Calculations on YScAg [I4mm] with r2SCAN yield a reflectance trough wavelength of 690 nm and a reflectivity at the bottom of the spectral dip of 48 %.